[HSE06+D3] ZrS2 (space group P63mc, No. 186): unit-cell volume = 140.8 Å³, number of formula units Z = 2